We ran r2SCAN+rVV10 on C4H6N6O5 [P21] and found that its mean electron effective mass is 42.00 electron masses. When tetragonal PaP2S6 [P42/m] is calculated with r2SCAN+rVV10, the volume is 25.7 Å³ per atom.